{"compound": "rhombohedral InS", "space_group": "R3m, #160", "method": "DFT (LDA)", "unit-cell volume (hexagonal axes, Z = 6) [Å³]": 295.8, "volume per atom [Å³]": 24.65}
{"compound": "trigonal VTaSiC3", "space_group": "P3m1, #156", "method": "DFT (r2SCAN)", "conventional cell volume [Å³]": 71.87, "number of atoms in the cell": 6, "volume per atom [Å³]": 11.98}
{"compound": "rhombohedral ordered In0.5Al0.5Sb", "space_group": "R3m, #160", "method": "DFT (LDA)", "conventional cell volume (hexagonal axes, 12 atoms) [Å³]": 373.6}
{"compound": "tetragonal MgTe", "space_group": "P42/mnm, #136", "method": "DFT (r2SCAN)", "conventional cell volume [Å³]": 281.8, "number of atoms in the cell": 8}
{"compound": "NaCl-type LiBr", "method": "r²SCAN+D4", "unit-cell volume [Å³]": 162.2, "number of formula units Z": 4}
{"compound": "rhombohedral Ca2Ir3As", "space_group": "R-3m, #166", "method": "DFT-PBEsol", "conventional cell volume (hexagonal axes, 18 atoms) [Å³]": 312.6}
{"compound": "In4NAsSb2", "space_group": "P3m1", "method": "DFT (r2SCAN)", "unit cell volume [Å³]": 225.9, "number of formula units Z": 1, "volume per atom [Å³]": 28.23}
{"compound": "trigonal ordered CdSe0.5Te0.5", "space_group": "P3m1, #156", "method": "DFT-PBE", "volume of the conventional unit cell (4 atoms) [Å³]": 132.3}